* In4 O4 S1 Se1 (Pmmm): GGA-PBEsol unit-cell volume (10 atoms) 173.7 Å³
* H3 K1 Sn1 (Pm$\bar{3}$m): GGA-PBEsol unit-cell volume 79.23 Å³, number of formula units Z 1
* Cs2 K1 Na1 Se2 (P4mm): r²SCAN unit-cell volume (6 atoms) 243.1 Å³
* C1 Pb1 Si1 Sn1 (P3m1): DFT-LDA unit-cell volume (Z = 3) 234.6 Å³
* Co4 Sn1 U1 (F$\bar{4}$3m): GGA-PBEsol unit-cell volume 322.7 Å³, number of atoms in the cell 24, volume per atom 13.44 Å³
* As2 Ca1 Mn2 (P$\bar{3}$m1): DFT-LDA (remark: not the ground state) unit-cell volume (5 atoms) 88.24 Å³, volume per atom 17.65 Å³
* Na2 Pt3 Te4 (Fmmm): r²SCAN unit-cell volume (Z = 4) 976.2 Å³
* Hg2 In3 Na3 Te8 (P$\bar{4}$): rev-vdW-DF2 unit-cell volume 618.7 Å³, number of atoms in the cell 16
* In4PAs3 (P-43m): r²SCAN unit-cell volume 222.2 Å³, number of formula units Z 1
* Al1 As2 Ga1 (R3m): r²SCAN unit-cell volume (hexagonal axes) 547.5 Å³, number of formula units Z 6
* EuF3 (Pnma): AM05 unit-cell volume (16 atoms) 203.8 Å³
* Cu1 Mo1 Pt4 (C2/m): r²SCAN unit-cell volume (Z = 2) 176.6 Å³
* As1 Bi1 Ca4 Mg2 Sb2 (Pm): HSE unit-cell volume 289.6 Å³, number of formula units Z 1
* SeOF2 (P21/m): DFT-LDA unit-cell volume (Z = 2) 113.1 Å³, volume per atom 14.14 Å³
* Pb2 Si3 Sn3 (P3m1): AM05 unit-cell volume 244.9 Å³, number of formula units Z 1, volume per atom 30.62 Å³
* Cs2La2SSe3 (P3m1): vdW-DF-cx unit-cell volume 272.9 Å³, number of formula units Z 1
* Mn1 Na1 O8 S2 (C2/m): r²SCAN+U unit-cell volume (24 atoms) 292.1 Å³
* CSi7 (Pmm2): PET-OMat-S (machine-learned potential) unit-cell volume (8 atoms) 139.6 Å³
* F2 Na5 P1 (P4/mmm): PBE+D3(BJ) unit-cell volume 160.0 Å³, number of formula units Z 1
* Au4 Ni3 (I4/mmm): GGA-PBEsol unit-cell volume 198.3 Å³, number of formula units Z 2, volume per atom 14.16 Å³
* Ge3TeSe2 (P3m1): r²SCAN+D4 unit-cell volume 148.4 Å³, number of formula units Z 1, volume per atom 24.73 Å³
* As1 Co1 Ta2 (P2$_{1}$/m): r²SCAN unit-cell volume (8 atoms) 121.7 Å³
* Al1 B2 (P6/mmm): GGA-PBEsol unit-cell volume 25.41 Å³, number of formula units Z 1, volume per atom 8.470 Å³
* Hg1 Se1 Sn3 Te3 (Amm2): SevenNet-0 (machine-learned potential) unit-cell volume (Z = 2) 506.6 Å³
* Zn2SeTe (P3m1): PW91 unit-cell volume 108.5 Å³, number of formula units Z 1, volume per atom 27.13 Å³
* Ru1 Y1 (P6$_{3}$/mmc): r²SCAN unit-cell volume 91.94 Å³, number of atoms in the cell 4
* Hg2 S4 Tl2 Zn1 (C2/c): r²SCAN+rVV10 unit-cell volume 874.4 Å³, number of atoms in the cell 36
* BaSrBe2Si2 (P-3m1): r²SCAN unit-cell volume (6 atoms) 137.9 Å³
* Mg2STe (P63mc): GGA-PBEsol unit-cell volume 219.8 Å³, number of formula units Z 2
* Cu2 O2 Pb1 (C2/c): BLYP unit-cell volume 343.4 Å³, number of formula units Z 4
* Au1 Mg8 Rh2 (C2/m): GGA-PBEsol unit-cell volume (Z = 2) 394.3 Å³, volume per atom 17.92 Å³
* D022 TaAl$_{3}$: optB86b-vdW unit-cell volume (8 atoms) 126.3 Å³